Simulation summary

- Nb2Ga (space group I4/mmm): PET-OMat-S (machine-learned potential) volume 17.4 Å³ per atom
- anatase TiO2 (space group I41/amd), Mg on Ti's site next to Nb on Ti's site: HSE (remark: shallow levels aren't counted) lowest stable charge -1 e
- B2 TiRu, -1% uniaxial deformation along [111]: SCAN+rVV10 density of states within about 0.2 eV of the Fermi level 0.217 states/eV per atom, mean Fermi velocity 7.058 10⁵ m/s, energy relative to the unstrained cell 1.103 meV/atom, uniaxial stress, positive in tension -2.572 GPa
- RuPt2AgCu4 (space group R-3m): SevenNet-0 (machine-learned potential) bulk modulus 165 GPa